Calculations on hexagonal RuMnP (space group P-62m) with optB88-vdW (remark: not the ground state) yield an average DOS within approximately ±0.2 eV of the Fermi level of 0.712 states/eV per atom, a degree of spin polarisation around EF of -5.93 % and a largest local spin magnetic moment μ_spin of 3.395 Bohr magnetons.
With MS-B86bl, we obtain for rhombohedral VTi3C2N2 (space group R-3m) an average DOS within approximately ±0.2 eV of the Fermi level of 0.381 states/eV per atom.
With HSEsol+SOC, we obtain for tetragonal Cu2InSiS4 (space group I-42m) an average DOS within approximately ±0.2 eV of the Fermi level of 0.214 states/eV per atom.
With HSE12, we obtain for cubic SnInCu (space group F-43m) an average DOS within approximately ±0.2 eV of the Fermi level of 0.301 states/eV per atom and a mean Fermi speed of 13.55 10⁵ m/s.
With TPSS, we obtain for tetragonal SnSc5Te4 (space group I4/m) an average DOS within approximately ±0.2 eV of the Fermi level of 0.609 states/eV per atom.
Calculations on tetragonal SnGdO (space group P4/nmm) with DFT (LDA) yield an average DOS within approximately ±0.2 eV of the Fermi level of 0.230 states/eV per atom, a degree of spin polarisation around EF of 0.61 % and a largest local spin magnetic moment μ_spin of 6.851 Bohr magnetons.
With HSE03, we obtain for hexagonal Y2TeS (space group P6_3/mmc) an average DOS within approximately ±0.2 eV of the Fermi level of 0.224 states/eV per atom, a polycrystalline shear modulus in the Voigt-Reuss-Hill approximation of 46.59 GPa, a VRH Young's modulus of 117.2 GPa, a C11 of 122.6 GPa, a C12 of 48.91 GPa and a C13 of 61.61 GPa.
Calculations on the epsilon′-iron monohydride (11-20) surface (d_slab = 6.5 Å) with HISS yield an average DOS within approximately ±0.2 eV of the Fermi level of 0.128 states/eV per atom, a degree of spin polarisation around EF of -25.92 % and a largest local spin magnetic moment μ_spin of 2.884 Bohr magnetons.
Calculations on the tetragonal In2CuAu6 (110) surface (space group P4_2/mnm) (d_slab = 12.5 Å) with BEEF-vdW yield an average DOS within approximately ±0.2 eV of the Fermi level of 0.327 states/eV per atom.
Calculations on hexagonal InHfTaC (space group P-6m2) with DFT-HSE06 yield an average DOS within approximately ±0.2 eV of the Fermi level of 0.258 states/eV per atom, a polycrystalline shear modulus in the Voigt-Reuss-Hill approximation of 113.2 GPa, a VRH Young's modulus of 277.4 GPa, a C11 of 333.0 GPa, a C12 of 90.90 GPa and a C13 of 96.19 GPa.
Calculations on tetragonal InAu2Pt (space group I-4m2) with r2SCAN+SOC yield an average DOS within approximately ±0.2 eV of the Fermi level of 0.309 states/eV per atom and a mean Fermi speed of 9.289 10⁵ m/s.
Calculations on Heusler AlNi2Hf (space group Fm-3m) with TM yield an average DOS within approximately ±0.2 eV of the Fermi level of 0.712 states/eV per atom and a mean Fermi speed of 3.721 10⁵ m/s.